Simulation summary

- majindeite (Mg2Mo3O8), Mo vacancy defect (VMo): r2SCAN with HSE06 band edges emission linewidth at 300 K for hole capture by the -1 charge state 0.48 eV